Calculated properties

1. In5Al2P5As2 in Imm2: SevenNet-0+D3(BJ) (machine-learned potential) minimum optical phonon frequency ω_min at the Γ point (imaginary modes negative) 35.08 cm^-1
2. Th6Cd7 in Pbam: r2SCAN unscreened Drude plasma frequency ħω_p 1.97 eV, lowest principal unscreened plasma frequency 1.78 eV, position of the lowest plasmon resonance 12.33 eV, localised surface plasmon Q factor (−ε1/ε2) for 633 nm light 0.66, solar absorptivity of the opaque material 28 %, visible light transmittance of a 10 nm film 16 %
3. Ba4PdP in P2/m: r²SCAN+rVV10 formation energy from the elements -0.68 eV atom⁻¹
4. CaLaCeZn in I4/mmm: PBEsol minimum optical phonon frequency ω_min at the Γ point (imaginary modes negative) 33.83 cm^-1
5. La3ScAl4O12 in Im-3m: PBEsol (remark: doubtful) hole effective mass mh* harmonically averaged over directions 0.821 m0
6. MgPd12Al3 in P4/mmm: r2SCAN bare plasma frequency ωpl 4.75 eV, Fermi velocity vF (rms) 4.03 ×10⁵ m/s, figure of merit ρ0λ 10.4 ×10⁻¹⁶ Ω m², lowest free-carrier plasma energy 4.13 eV, largest principal value of ωp 5.03 eV, resistivity scaling figure of merit ρλ for the best axis 9.53 ×10⁻¹⁶ Ω m²
7. YMn2Ga2C in P4/mmm: HISS (remark: without LO-TO splitting) maximum zone-center phonon frequency (no LO-TO splitting) 533 cm^-1
8. ordered SnSe1.5Te0.5 in P3m1: rev-vdW-DF2 density of states within about 0.2 eV of the Fermi energy 0.524 states/eV per atom
9. HfPtAu2 in Pmmn: r2SCAN bare plasma frequency ωpl 4.24 eV, Fermi velocity vF (rms) 5.58 ×10⁵ m/s, figure of merit ρ0λ 17.8 ×10⁻¹⁶ Ω m², lowest free-carrier plasma energy 3.64 eV, largest principal value of ωp 4.81 eV, resistivity scaling figure of merit ρλ for the best axis 14.0 ×10⁻¹⁶ Ω m²
10. C32H16CuF12N8Sb2 in P-1: r²SCAN+rVV10 nearest-neighbour C–H distance 1.08 Å, nearest-neighbour C–N distance 1.32 Å, minimum C–C interatomic distance 1.38 Å, nearest-neighbour Sb–F distance 1.88 Å, nearest-neighbour Cu–N distance 1.93 Å
11. Tl2Sn2Se3 in C2/m: r²SCAN+rVV10 threshold photon energy ħω_ib for interband absorption 0.90 eV, solar absorptivity of the opaque material 52 %, visible light transmittance of a 10 nm film 17 %, hyperbolic bandwidth 0.00 eV, average interband ε₂ between 800 and 2500 nm 3.1
12. Sc2O3 (10-11) surface in R-3c, outermost layer O, subsurface Sc, from the bulk band edges: HSE06 surface ionisation energy 7.36 eV
13. CaZrMn4Si4 in P4/mmm: r2SCAN formation energy from the elements -0.51 eV atom⁻¹
14. tetragonal MgF2(110) grown on cubic VN(100): r²SCAN+rVV10 (remark: an idealized interface; this method failed its lab check) relaxed-ion inverse interface capacitance -0.4 m²/F, ΔEOT (relaxed ions) -0.2 Å
15. amorphous gallium-germanium-selenium (17 at.% Ga, 23 at.% Ge and 60 at.% Se): r²SCAN+rVV10 (remark: a learned potential made the glass; this method failed its lab check; its conductivities tend to be low) thermal conductivity at 600 K from Allen-Feldman theory 0.203 W/mK
16. CI4 in I-42m, +1.6% uniaxial strain along [110], other dimensions held: rev-vdW-DF2 E_strained − E_unstrained 0.434 meV atom⁻¹, σ_uniaxial (tensile > 0) 0.276 GPa
17. Sn3As4 in C2/m: r²SCAN+rVV10 position of the reflectivity dip 530 nm, R_min at the reflectivity dip 53 %
18. Na5AuSb2 in R-3m: HSE06 theoretical band gap 0.68 eV
19. C in Fd-3m, divacancy (V2) (V_{C}–V_{C}): r2SCAN Eb for V_{C}^{+} + V_{C}^{+} -> (V_{C}–V_{C})^{2+} (positive if bound) 3.17 eV, Eb for V_{C}^{0} + V_{C}^{+} -> (V_{C}–V_{C})^{+} (positive if bound) 3.72 eV, Eb for V_{C}^{0} + V_{C}^{0} -> (V_{C}–V_{C})^{0} (positive if bound) 3.46 eV, Eb for V_{C}^{-} + V_{C}^{0} -> (V_{C}–V_{C})^{-} (positive if bound) 3.43 eV, Eb for V_{C}^{-} + V_{C}^{-} -> (V_{C}–V_{C})^{2-} (positive if bound) 2.63 eV
20. SbO(PO4) in C2/c: r2SCAN mean atoms-in-molecules (AIM) charge on Sb 3.24 e, mean atoms-in-molecules (AIM) charge on P 3.91 e, mean atoms-in-molecules (AIM) charge on O -1.43 e
21. Cu4ZnCdGe2S2Se6 in Cm: r2SCAN volume 21.6 Å³/atom
22. amorphous C52H48 at 1.693 g/cm³: r²SCAN+rVV10 (remark: a learned potential made the glass; this method failed its lab check; its conductivities tend to be low) thermal conductivity at 600 K from Allen-Feldman theory 1.17 W/mK
23. NaAlTe2 in P-3m1: PBEsol effective mass of electrons 0.31 m0
24. monoclinic ZrO2 in P21/c, N on O's site, site 4e at 0.43 0.17 0.66: r²SCAN with HSE06 band edges (remark: further charges may be stable) (2+/3+) CTL above the VBM 1.52 eV, (2+/3+) CTL below the CBM 3.69 eV, (+/2+) CTL above the VBM 1.67 eV, (+/2+) CTL below the CBM 3.54 eV, (0/+) CTL above the VBM 1.71 eV, (0/+) CTL below the CBM 3.49 eV